{"formula": "TlNi2GeO3(AsO4)", "sg": "R-3", "xc": "r2SCAN+U+rVV10", "energy of the lowest non-ferromagnetic order relative to the ferromagnetic state [meV per magnetic atom]": -3}